DFT results

TmZn3 [Pnma, orthorhombic] was studied in r2SCAN, quasi-harmonic to first order, at constant pressure, with the electrons' part, if any, where its heat capacity at constant pressure at 300 K (r2SCAN) equals 99.6 J/(mol K).
Within r2SCAN, quasi-harmonic to first order, at constant pressure, with the electrons' part, if any, Sr2ZnSi2O7 [P-421m] is found to have a heat capacity at constant pressure at 300 K (r2SCAN) of 216 J/(mol K).
DyWB4 [Pbam] was studied in r2SCAN, quasi-harmonic to first order, at constant pressure, with the electrons' part, if any, where its heat capacity at constant pressure at 300 K (r2SCAN) equals 99.6 J/(mol K).
Within r2SCAN, quasi-harmonic to first order, at constant pressure, with the electrons' part, if any, CaHSeI [Ima2, orthorhombic] is found to have a heat capacity at constant pressure at 300 K (r2SCAN) of 87.2 J/(mol K).
AuCu3-type ThSn3 [Pm-3m, cubic] was studied in r2SCAN, quasi-harmonic to first order, at constant pressure, with the electrons' part, if any, where its heat capacity at constant pressure at 300 K (r2SCAN) equals 104.0 J/(mol K).
melilite-type Eu2MgSi2O7 was studied in r2SCAN, quasi-harmonic to first order, at constant pressure, with the electrons' part, if any, where its heat capacity at constant pressure at 300 K (r2SCAN) equals 215 J/(mol K).
3R-LaCuO2 was studied in r2SCAN, quasi-harmonic to first order, at constant pressure, where its heat capacity at constant pressure at 300 K (r2SCAN) equals 84.4 J/(mol K).
Within r2SCAN, quasi-harmonic to first order, at constant pressure, with the electrons' part, if any, FeCoGaSi [F-43m] is found to have a heat capacity at constant pressure at 300 K (r2SCAN) of 92.8 J/(mol K).